1. K4LiMgTaNiAs4 (space group I222, no. 23): r2SCAN cell volume 587.0 Å³, number of formula units Z 2
2. Nb6MoRh (space group Cmmm, no. 65): r2SCAN volume of the unit cell 272.3 Å³, number of atoms in the cell 16
3. SrInB2O6 (space group R-3, no. 148): LDA conventional cell volume (hexagonal axes) 360.6 Å³, number of atoms in the cell 30
4. simple cubic arsenic: RPBE+D3 cell volume 20.05 Å³, number of atoms in the cell 1, volume per atom 20.05 Å³
5. Gd3YIr6Ga2 (space group R3m, no. 160): HSE06 cell volume V (hexagonal axes) 646.2 Å³, number of atoms in the cell 36
6. rock-salt cadmium(II) telluride: PBE unit-cell volume (8 atoms) 229.8 Å³
7. KLaZrTiO6 (space group P2/m): PBEsol conventional cell volume 128.6 Å³, number of formula units Z 1, volume per atom 12.86 Å³
8. K2NaLuF6 (space group I4/m, no. 87): PBEsol volume of the unit cell (Z = 2) 320.9 Å³
9. Be2OF2 (space group P-6m2, no. 187): r2SCAN unit cell volume (Z = 3) 130.7 Å³
10. Ge2SeTe (space group Cm): rev-vdW-DF2 unit-cell volume (8 atoms) 207.4 Å³, volume per atom 25.92 Å³
11. Nb3Ge (space group Pm-3m): PBE unit-cell volume (Z = 1) 68.90 Å³
12. Ni2Cu3Au4 (space group C2/m): r2SCAN volume of the unit cell (18 atoms) 251.1 Å³
13. AuCu (space group I4_1/amd, no. 141): r2SCAN+D3(BJ)-ATM volume of the unit cell (8 atoms) 116.2 Å³
14. MgHg2WN4 (space group I-42m): SOGGA unit-cell volume 234.6 Å³, number of formula units Z 2, volume per atom 14.66 Å³
15. ordered Ga0.2Al0.8P0.4As0.6 (space group Imm2, no. 44): PBEsol cell volume 436.0 Å³, number of atoms in the cell 20
16. HfCoPdAl (space group F-43m, no. 216): r2SCAN volume of the unit cell 243.7 Å³, number of atoms in the cell 16
17. hexagonal-diamond germanium: MACE-MPA-0 (machine-learned potential) volume of the conventional unit cell (4 atoms) 94.29 Å³
18. lithium metagermanate (space group Cmc2_1, no. 36): rigid-ion Morse (force field) cell volume V (24 atoms) 264.2 Å³
19. wurtzite lithium fluoride: r2SCAN unit cell volume 39.36 Å³, number of formula units Z 2
20. ordered Cs0.5Rb0.5CdSb0.5P0.5 (space group P-3m1, no. 164): PBEsol unit cell volume 413.6 Å³, number of atoms in the cell 12
21. Ca3InGa (space group Cmcm, no. 63): MACE-MPA-0 (machine-learned potential) unit-cell volume 599.4 Å³, number of formula units Z 4
22. ZrTi3Si4 (space group Pm, no. 6): PET-MAD-S 1.6 (machine-learned potential) volume of the unit cell 124.7 Å³, number of formula units Z 1
23. YScTe4 (space group C2/m, no. 12): PBEsol unit cell volume 657.5 Å³, number of formula units Z 4
24. Mo8Al3B (space group P422, no. 89): HSE06 unit-cell volume 171.8 Å³, number of formula units Z 1, volume per atom 14.31 Å³
25. Ba2La3Cr3Ti2O15 (space group Cmmm, no. 65): r2SCAN+U cell volume (Z = 2) 605.0 Å³
26. ditantalum pentoxide (space group Cmmm, no. 65): SevenNet-0 (machine-learned potential) unit cell volume 198.0 Å³, number of atoms in the cell 14, volume per atom 14.15 Å³
27. Pb2Zn2S3Te (space group P3m1, no. 156): PBE conventional cell volume 232.3 Å³, number of formula units Z 1
28. Sn7GeO16 (space group Immm): r2SCAN unit cell volume 564.5 Å³, number of formula units Z 2
29. K2TaNbO6 (space group Amm2, no. 38): SevenNet-l3i5 (machine-learned potential) volume of the conventional unit cell 268.0 Å³, number of formula units Z 2, volume per atom 13.40 Å³
30. YMg2Au4Sn (space group R-3m, no. 166): r2SCAN cell volume V (hexagonal axes) 488.2 Å³, number of atoms in the cell 24, volume per atom 20.34 Å³
31. PbRuO3 (space group P21/m): HSE06 unit cell volume (10 atoms) 134.5 Å³
32. Ba2PdAu3Ga4 (space group P-4m2): r2SCAN+SOC volume of the conventional unit cell 222.6 Å³, number of atoms in the cell 10